First-principles data

B2 ScRu was studied in PET-OMAD-S (machine-learned potential), where its bulk modulus equals 141 GPa.
Within r2SCAN meta-GGA, As4 Ba3 Cd2 Hg2 [#164] is found to have a bulk modulus of 44 GPa.
Hg1 Te3 Zn2 [#5] was studied in PET-OMat-S (machine-learned potential), where its bulk modulus equals 34 GPa.
Within r2SCAN+rVV10, Ca1 In1 Rh1 [#62] is found to have a bulk modulus of 81 GPa.
Within r2SCAN+rVV10, Ga2 Sb4 Sr3 [#15] is found to have a bulk modulus of 39 GPa.
Mn24Fe5 [Fmm2] was studied in r2SCAN meta-GGA, where its bulk modulus equals 72 GPa.
blue gold (AuIn<sub>2</sub>) was studied in PBE0, where its bulk modulus equals 60 GPa.
Within r2SCAN meta-GGA, Hf2MnIr [Fm-3m] is found to have a bulk modulus of 203 GPa.
In1 Ni2 Sr1 [#51] was studied in r2SCAN meta-GGA, where its bulk modulus equals 58 GPa.
Al1 Mn2 Zn1 [#225] was studied in r2SCAN meta-GGA, where its bulk modulus equals 80 GPa.
Au2CdSiS4 [Pmn21] was studied in PET-MAD-S 1.6 (machine-learned potential), where its bulk modulus equals 27 GPa.
Within r2SCAN+U, Bi1 Cr1 O6 Te1 [#163] is found to have a bulk modulus of 151 GPa.
Au2 Mn1 Zn8 [#71] was studied in r2SCAN meta-GGA, where its bulk modulus equals 101 GPa.
spinel cadmium indium selenide was studied in r2SCAN+rVV10, where its bulk modulus equals 63 GPa.
Within r2SCAN+U, Fe1 Mg2 Nb1 O6 [#146] is found to have a bulk modulus of 172 GPa.
Mo3 W5 [#6] was studied in DFT (PBEsol), where its bulk modulus equals 301 GPa.
PtAu4 [I4/m] was studied in r2SCAN meta-GGA, where its bulk modulus equals 175 GPa.
Within PET-OMat-S (machine-learned potential), Cu14 Mo1 V1 [#44] is found to have a bulk modulus of 140 GPa.
Within r2SCAN meta-GGA, B2 Nb1 Ni1 [#62] is found to have a bulk modulus of 286 GPa.
Si2 Y3 [#127] was studied in DFT-LDA, where its bulk modulus equals 85 GPa.
Within r2SCAN+rVV10, Al1 S2 Tl1 [#15] is found to have a bulk modulus of 40 GPa.
Ba1 Sr2 Te3 [#164] was studied in PET-OMAD-S (machine-learned potential), where its bulk modulus equals 33 GPa.
Within r2SCAN meta-GGA, Al3 Ba2 Ge4 Mg1 [#115] is found to have a bulk modulus of 55 GPa.
Rb2ZrF6 [P-3m1] was studied in r2SCAN meta-GGA, where its bulk modulus equals 28 GPa.